* CaPtIn5 [P4/mmm]: r2SCAN+SOC unit cell volume 165.8 Å³, number of atoms in the cell 7
* VNb2TaC4 [Pmm2]: r2SCAN unit cell volume (Z = 1) 85.72 Å³
* RhPtCuSn [F-43m]: r2SCAN unit cell volume (Z = 4) 241.3 Å³
* NbGe2 [Cmcm]: r2SCAN unit cell volume (Z = 4) 201.0 Å³
* AuBiTeSe [R3m]: PW91 unit cell volume (hexagonal axes, Z = 3) 324.3 Å³
* PbHg4SeTe4 [Imm2]: r2SCAN-L unit cell volume (20 atoms) 745.2 Å³
* BiFeO3 [R3m]: MACE-MPA-0 (machine-learned potential) unit cell volume (hexagonal axes, 15 atoms) 205.5 Å³, volume per atom 13.70 Å³
* SrGe3Si4 [P-3m1]: r2SCAN unit cell volume 362.2 Å³, number of atoms in the cell 16
* Ru2B3 [P63/mmc]: PBEsol unit cell volume (Z = 2) 92.30 Å³
* fcc Cu: GFN1-xTB (tight binding) unit cell volume (4 atoms) 55.91 Å³
* Mn2PtGe [P4/mmm]: PBEsol unit cell volume (Z = 1) 52.59 Å³
* WMo2C3 [Cm]: r2SCAN+SOC unit cell volume 124.3 Å³, number of formula units Z 2
* Sr6ZnGa [Cmmm]: r2SCAN unit cell volume (Z = 2) 669.5 Å³
* CuHg2ScSe4 [I-4]: SevenNet-l3i5 (machine-learned potential) unit cell volume (16 atoms) 444.8 Å³
* CdI2-type TiCl2: revPBE unit cell volume 89.64 Å³, number of atoms in the cell 3, volume per atom 29.88 Å³
* RuVO4 [Cmmm]: SevenNet-l3i5 (machine-learned potential) unit cell volume (12 atoms) 128.5 Å³, volume per atom 10.71 Å³
* CsFeO2 [Pbca]: HSE06 unit cell volume (64 atoms) 1187 Å³
* IrAlSi [Aea2]: r2SCAN unit cell volume (Z = 16) 710.9 Å³
* YNb2Al4 [I4/mmm]: LDA+U unit cell volume (14 atoms) 250.5 Å³
* LuInV2O8 [I-4m2]: r2SCAN+D3(BJ)-ATM unit cell volume 298.0 Å³, number of atoms in the cell 24
* MgPtIn [F-43m]: HSE06 unit cell volume (12 atoms) 254.0 Å³
* CuAg3O2 [R-3m]: r2SCAN unit cell volume (hexagonal axes) 298.1 Å³, number of atoms in the cell 18
* Na2NdPmTe4 [P2/m]: r2SCAN+rVV10 unit cell volume (Z = 1) 261.1 Å³, volume per atom 32.64 Å³
* Ag2Bi2PdO6 [C2/m]: r2SCAN unit cell volume 383.0 Å³, number of formula units Z 2
* ordered TiCd0.75Hg0.25 [I4/mmm]: HSE06 unit cell volume 299.1 Å³, number of atoms in the cell 16
* ordered CoTe1.5S7.5 [R3]: PBE unit cell volume (hexagonal axes, 60 atoms) 1701 Å³
* Na2AgAs [Cmcm]: HSEsol unit cell volume (Z = 4) 360.6 Å³
* CeCuSi2 [Cmcm]: r2SCAN unit cell volume 288.3 Å³, number of formula units Z 4
* BaV2As2O11 [R-3m]: r2SCAN unit cell volume (hexagonal axes, 48 atoms) 678.9 Å³, volume per atom 14.14 Å³
* ZrTaF6 [Fm-3m]: LDA unit cell volume (Z = 4) 545.7 Å³
* Hf3Ti4N7 [C2/m]: PBEsol unit cell volume (Z = 2) 288.2 Å³, volume per atom 10.29 Å³
* tetragonal SrTiO3: PBEsol+U unit cell volume 240.6 Å³, number of atoms in the cell 20